Within LDA, an isolated Pb atom in bulk Rh subjected to −1.5 GPa at 750 °C (remark: positive pressure is hydrostatic tension) is found to have an energy barrier for exchange of 0.681 eV, a solute relaxation volume (ΔV_rel) of 7.61 Å3, an attempt frequency of 2.32 THz and a base-10 logarithm of the solute diffusivity D in cm²/s of -18.48.